Calculated properties

compound	space group	system	theory	remark	result
trigonal GeSi10C	P3m1	-2% biaxial strain in the (0001) plane	GFN1-xTB (tight binding)	-	lowest Γ-point phonon frequency excluding acoustic modes (imaginary reported as negative) 48.65 cm-1
BeInAlSe4	I-4	-	PET-OMAD-S (machine-learned potential)	-	lowest Γ-point phonon frequency excluding acoustic modes (imaginary reported as negative) 75.20 cm-1
rhombohedral ZnAuNiSr	R3m	on the lattice of SrNiCuZn	DFT (r2SCAN)	-	lowest Γ-point phonon frequency excluding acoustic modes (imaginary reported as negative) 89.46 cm-1
YSF	Pnma	-	DFT (PBEsol)	-	lowest Γ-point phonon frequency excluding acoustic modes (imaginary reported as negative) 67.33 cm-1; direction-averaged lattice contribution to the thermal conductivity at 300 K 6.598 W/(m·K); isotopically pure lattice thermal conductivity κ_pure at 300 K, averaged over x, y and z 6.607 W/(m·K)
hexagonal Al4MgSr	P6/mmm	+2% uniaxial strain along [11-20]	PET-MAD-S 1.6 (machine-learned potential)	-	lowest Γ-point phonon frequency excluding acoustic modes (imaginary reported as negative) 103.2 cm-1
inverse Heusler Fe2CoSi	F-43m	-	HISS	doubtful: the run may have ended in a false, metastable or unconverged electronic or spin state	lowest Γ-point phonon frequency excluding acoustic modes (imaginary reported as negative) -380.9 cm-1
rhombohedral PbVO2	R-3m	-2% uniaxial strain along [11-20]	SevenNet-l3i5 (machine-learned potential)	-	lowest Γ-point phonon frequency excluding acoustic modes (imaginary reported as negative) 47.71 cm-1
tetragonal ordered InP0.2As0.8	I-4m2	+2.4% biaxial strain in the (001) plane	SOGGA11	-	lowest Γ-point phonon frequency excluding acoustic modes (imaginary reported as negative) 19.47 cm-1